DFT results

| Compound | Space group | Theory | Result |
|---|---|---|---|
| cubic BiIn₄Sb₃ | P-43m, no. 215 | DFT-PBEsol | unit cell volume 283.7 Å³; number of atoms in the cell 8 |
| tetragonal Nb₇Si | I4/mmm, no. 139 | MACE-MPA-0 (machine-learned potential) | unit cell volume (Z = 2) 278.3 Å³ |
| HfTiNb2N4 | Pmm2 | PET-MAD-S 1.6 (machine-learned potential) | unit cell volume 84.72 Å³; number of formula units Z 1 |
| monoclinic Ba₂O₅Te | C2/c, no. 15 | DFT-PBEsol | cell volume V 511.5 Å³; number of atoms in the cell 32 |
| trigonal NiS₄Ta₂ | P-3m1, no. 164 | r2SCAN+rVV10 | unit-cell volume (7 atoms) 115.6 Å³; volume per atom 16.52 Å³ |
| orthorhombic SnTi₅ | Cmmm, no. 65 | r2SCAN+SOC | unit cell volume 213.4 Å³; number of formula units Z 2 |
| ilmenite silver antimonate | R-3, no. 148 | r2SCAN+rVV10 | unit-cell volume (hexagonal axes) 408.0 Å³; number of atoms in the cell 30; volume per atom 13.60 Å³ |
| hexagonal Cl₃La₃O₆W | P6₃/m, no. 176 | DFT (r2SCAN) | volume of the unit cell (Z = 2) 420.9 Å³ |